Computed values

We ran r²SCAN+rVV10 on hexagonal GaN (10-10) deposited on orthorhombic AlInN2 (110) [wurtzite (10-10)], coincidence cell 2 and found that its work of separation is 3.77 J/m², its shortest distance across is 1.92 Å and its interface dipole is 0.453 eV.
When Pbam PbZrO3(001) on Amm2 BaTiO3(010) is calculated with r²SCAN+rVV10, the work of separation is 1.21 J/m², the shortest distance across is 2.10 Å and the interface dipole is 0.84 eV.
When tetragonal IrO2 (101) deposited on cubic Rh (111) is calculated with r²SCAN+rVV10, the work of separation is 3.13 J/m², the shortest distance across is 1.96 Å and the contact potential is 0.10 eV.
We ran r²SCAN+rVV10 on cubic NdCd (110) deposited on cubic FeSi (110) (remark: this method failed a lab check: work of separation) and found that its work of separation is 2.94 J/m².
When cubic TiN (100) deposited on monoclinic Zn2V2O7 (021) is calculated with r²SCAN+rVV10 (remark: this method failed a lab check: work of separation), the work of separation is 1.41 J/m².
When tetragonal HfO2 (101) deposited on cubic ZrO2 (111) is calculated with r²SCAN+rVV10, the work of separation is 2.88 J/m², the shortest distance across is 2.07 Å and the interface dipole is 0.126 eV.
When tetragonal CuGaS2 (101) deposited on tetragonal ZnGeP2 (101), coincidence cell 2 is calculated with r²SCAN+rVV10, the work of separation is 1.22 J/m² and the shortest distance across is 2.18 Å.
We ran r²SCAN+rVV10 on tetragonal TiAl (101) deposited on cubic LuMg (110) and found that its work of separation is 2.66 J/m², its shortest distance across is 2.68 Å and its contact potential is 0.50 eV.
When F-43m ScPtSb(110) on P42/mnm SnO2(110) is calculated with r²SCAN+rVV10, the work of separation is 1.53 J/m², the shortest distance across is 2.07 Å and the interface dipole is -1.49 eV.
We ran r²SCAN+rVV10 on P4/nmm BiOCl(001) on F-43m GaAs(100), fit 2 and found that its work of separation is 0.507 J/m², its shortest distance across is 2.77 Å and its interface dipole is -0.0202 eV.
We ran r²SCAN+rVV10 on hexagonal Zr (10-11) deposited on cubic CoSi (100) and found that its work of separation is 4.28 J/m², its shortest distance across is 2.44 Å and its contact potential is -0.778 eV.
We ran r²SCAN+rVV10 on TaN (10-11) [P-62m] deposited on cubic Ra (100) and found that its work of separation is 1.43 J/m², its shortest distance across is 2.72 Å and its contact potential is 1.79 eV.